Crystal  Symmetry  System  Functional  Static k value  lab value
Al3N5Sr3  P-1, #2  -  r2SCAN meta-GGA  15.0  -
Ag2CdI4  P-42m, #111  -  DFT (PBEsol)  7.1  -
huanzalaite (MgO4W)  -  -  r2SCAN+U  13.3  static permittivity = 18 (298 K, component eps11, 5-500 kHz)
FeLaO6SnSr  Pc, #7  -  r2SCAN+U, with HSE06's ε∞  23.1  -
CuNi2(PO4)2  P21/c  -  r2SCAN+U and HSE06  6.6  -
Ba2C3CeFO9  P21/m, #11  -  r2SCAN+U and HSE06  9.9  -
TlFeO3  Pnma  -  r2SCAN+U and HSE06  55.1  -
LuNaSSe  R-3m, #166  -  r2SCAN meta-GGA  12.9  -
AgAsO6Te  P-31c, #163  -  r2SCAN meta-GGA  9.3  -
F7In3Zr  P1, #1  -  r2SCAN and r2SCAN+rVV10  32.0  -
LuO12Y7  I212121, #24  -  r2SCAN meta-GGA  12.8  -
BeZn3S4  P-43m  -  DFT (PBEsol)  8.6  -
Zr3O3N2  Cmcm  -  r2SCAN meta-GGA  19.0  -
Ba2YAg5S6  C2/m  +1% biaxial strain in the (010) plane  DFT (PBEsol)  15.8  -
BiCrO6Sr2  C2/m, #12  -  r2SCAN+U and HSE06  17.9  -
AgBa3Nb2O9  C2/m, #12  -  r2SCAN and HSE06  66.1  -